Simulation summary

formula, symmetry, theory, result
NbPtSi2, Pmmm, DFT (PBE), unit cell volume 59.51 Å³; number of atoms in the cell 4
ordered Cd0.5Hg0.5S, F-43m, MACE-MPA-0+D3(BJ) (machine-learned potential), unit cell volume (64 atoms) 1646 Å³; volume per atom 25.72 Å³
AgIn3P2Te2, P-4m2, r2SCAN+rVV10, unit cell volume 233.6 Å³; number of atoms in the cell 8
Ga2Ge, Amm2, r2SCAN meta-GGA, cell volume (18 atoms) 391.0 Å³; volume per atom 21.72 Å³
C8H9F8N4NiSb, P4/nmm, r2SCAN+rVV10, cell volume V (Z = 2) 610.7 Å³
SbTe, Fm-3m, r2SCAN+rVV10, volume of the conventional unit cell 246.1 Å³; number of atoms in the cell 8; volume per atom 30.76 Å³
Sr4MnTi3O12, Im-3m, r2SCAN+U, unit cell volume 467.6 Å³; number of formula units Z 2
Y2Re3Ru, P63/mmc, r2SCAN meta-GGA, volume of the conventional unit cell (Z = 2) 220.1 Å³